crystal & space group & method & Mg NQCC (absolute value) [MHz] & highest-frequency Mg NQR line [MHz] & electric field gradient (EFG) V_zz at phosphorus nuclei [×10²¹ V/m²] & (V_xx − V_yy)/V_zz at the P site \\
\hline
rhombohedral LaMg3P3 & R-3 & r2SCAN & 3.64 & 1.05 & -1.40 & 0.99 \\